Calculated properties

crystal  space group  system  method  result
W3B2  P4/mbm, #127  V_W^0 center (4-fold site), supercell size: 30 atoms  r2SCAN+SOC  density of states within about 0.4 eV of the Fermi level 0.388 states/eV per atom
Ti3Ru4Ge  Pmmm, #47  -  r²SCAN  formation energy -0.8 eV per atom